Computed values

PET-OMAD-S (machine-learned potential) predicts that the Sc-Li-Ga compound Sc₂LiGa₂ in P4/mbm, no. 127 has a volume of the unit cell (Z = 2) of 187.4 Å³ and a volume per atom of 18.74 Å³. PBEsol gives NbIrSi in F-43m a volume of the unit cell (Z = 4) of 204.4 Å³. PBEsol predicts that Th3Mg2C in P4132 has a volume of the unit cell of 577.9 Å³ and a number of atoms in the cell of 24. PET-OMat-S (machine-learned potential) gives Ge₅Si₄C₃ in Pm, no. 6 a volume of the unit cell of 199.3 Å³, a number of formula units Z of 1 and a volume per atom of 16.61 Å³. EAM (force field) predicts that the Fe-Pt-Ni compound FePt₂Ni₈ in C2/m, no. 12 has a volume of the unit cell of 249.3 Å³ and a number of formula units Z of 2. SCAN gives the potassium lanthanum telluride KLaTe₂ in R-3m, no. 166 a volume of the unit cell (hexagonal axes) of 467.9 Å³, a number of atoms in the cell of 12 and a volume per atom of 38.99 Å³. r2SCAN gives Zr4AgZn5 in P4/mmm a volume of the unit cell of 177.9 Å³ and a number of atoms in the cell of 10. r2SCAN gives Pb₂SiS₄ in P2₁/m, no. 11 a volume of the unit cell (Z = 2) of 349.8 Å³ and a volume per atom of 24.99 Å³. r2SCAN+rVV10 predicts that TaGe2 in Pnma has a volume of the unit cell of 200.3 Å³ and a number of atoms in the cell of 12. r2SCAN+D3(BJ) gives the barium calcium zirconium oxide BaCaZr₂O₆ in Cmmm, no. 65 a volume of the unit cell of 280.5 Å³ and a number of atoms in the cell of 20. mBEEF gives the hafnium vanadium tantalum silicide HfVTa₄Si₄ in P4/m, no. 83 a volume of the unit cell of 151.9 Å³, a number of atoms in the cell of 10 and a volume per atom of 15.19 Å³. SevenNet-l3i5 (machine-learned potential) gives the thallium indium phosphide TlInP₂ in R3m, no. 160 a volume of the unit cell (hexagonal axes) of 326.0 Å³ and a number of formula units Z of 3. optPBE-vdW gives the calcium thallium indium bromide CaTlInBr₄ in Cm, no. 8 a volume of the unit cell of 488.3 Å³ and a number of formula units Z of 2. MACE-MPA-0 (machine-learned potential) gives the barium lanthanum tantalum oxide Ba₂LaTaO₆ in C2/m, no. 12 a volume of the unit cell (20 atoms) of 332.2 Å³. revPBE+D3 predicts that A15 Nb₃Ir has a volume of the unit cell of 131.0 Å³, a number of atoms in the cell of 8 and a volume per atom of 16.38 Å³. HSE06 gives the Mg-Rh compound MgRh₅ in P-62m, no. 189 a volume of the unit cell (Z = 1) of 83.14 Å³.